Calculated properties

[PBE] ThCr2Si2-type KNi₂Se₂: unit cell volume (Z = 2) = 205.3 Å³
[HISS] Si₇Ge₉ (P3m1, no. 156): unit cell volume (16 atoms) = 339.4 Å³
[PBEsol] InAlAs2 (P3m1): cell volume V = 407.4 Å³, number of formula units Z = 4, volume per atom = 25.46 Å³
[SCAN] Ba3Er2P4S16 (Pbcn): unit cell volume (100 atoms) = 2494 Å³
[r2SCAN] Be₂TeSe (I4̄2d, no. 122): volume of the conventional unit cell (16 atoms) = 316.6 Å³
[r2SCAN] HfTi₂O (C2/c, no. 15): volume of the conventional unit cell = 472.6 Å³, number of atoms in the cell = 32
[PBE] Li₂AgSb (Cmcm, no. 63): unit cell volume = 331.3 Å³, number of formula units Z = 4
[PBEsol] zircon-type scandium(III) phosphate (I4₁/amd, no. 141): unit-cell volume = 251.0 Å³, number of formula units Z = 4, volume per atom = 10.46 Å³
[HSE06] Sr₃CaAg₈Al₈ (I4mm, no. 107): unit cell volume = 879.5 Å³, number of formula units Z = 2
[r2SCAN] MnNi₂Sn₂ (P3̄m1, no. 164): cell volume V = 82.85 Å³, number of formula units Z = 1
[HISS] cobalt distannide (CoSn₂) (I4/mcm, no. 140): conventional cell volume = 207.8 Å³, number of formula units Z = 4, volume per atom = 17.32 Å³
[PBEsol] Ti₃Si₂Ge₄ (C2, no. 5): volume of the unit cell = 268.5 Å³, number of formula units Z = 2
[PET-OMAD-S (machine-learned potential)] Ta₃TiV₆W₂ (R3m, no. 160): conventional cell volume (hexagonal axes, Z = 3) = 545.0 Å³
[HISS] Cu₃PtCd₈ (Pm3̄m, no. 221): unit cell volume (Z = 1) = 251.2 Å³
[WC] CaMnF₆ (P312, no. 149): unit cell volume (8 atoms) = 108.0 Å³, volume per atom = 13.49 Å³
[r2SCAN+U] CdNiCrO₄ (Imma, no. 74): volume of the unit cell = 316.1 Å³, number of atoms in the cell = 28